| crystal | functional | r2SCAN electronic dielectric constant |
|---|---|---|
| calcite-type magnesium carbonate | DFT (r2SCAN) | 2.66 |